Simulation summary

Crystal, Space group, Functional, Remark, Result
CTe₂, R-3c, MACE-MPA-0+D3(BJ) (machine-learned potential), doubtful: it relaxed to a cell whose proportions differ from the given one's by over 8%, unit cell volume (hexagonal axes) 2448 Å³; number of atoms in the cell 72; volume per atom 34.00 Å³
IrRe₆W, P-6m2, r2SCAN meta-GGA, -, unit cell volume 118.0 Å³; number of atoms in the cell 8